We ran r²SCAN+rVV10 on cubic Ga4As3P (P-43m, No. 215) and found that its volume of the conventional unit cell (8 atoms) is 174.9 Å³. We ran DFT (r2SCAN) on tetragonal EuAu2Si2 (I4/mmm, No. 139) and found that its volume of the conventional unit cell is 192.1 Å³, its number of formula units Z is 2 and its volume per atom is 19.21 Å³. When CuHg2InSe4 (I-4) is calculated with vdW-DF-C09, the volume of the conventional unit cell (Z = 2) is 432.9 Å³ and the volume per atom is 27.06 Å³. We ran vdW-DF-cx on alpha-PbO and found that its volume of the conventional unit cell is 79.32 Å³ and its number of atoms in the cell is 4. When BaHg3 (Pm-3m) is calculated with PET-OMAD-S (machine-learned potential), the volume of the conventional unit cell (Z = 1) is 117.6 Å³. We ran DFT (PBE) on orthorhombic Pb2ZrTiO6 (Pmm2, No. 25) and found that its volume of the conventional unit cell is 144.0 Å³ and its number of atoms in the cell is 10. We ran r²SCAN+rVV10 on CsSm2CuSe4 (Cmcm) and found that its volume of the conventional unit cell is 891.8 Å³, its number of atoms in the cell is 32 and its volume per atom is 27.87 Å³. We ran DFT (PBE) on hexagonal Zn4InGaO7 (P6_3/mmc, No. 194) and found that its volume of the conventional unit cell (Z = 2) is 320.5 Å³.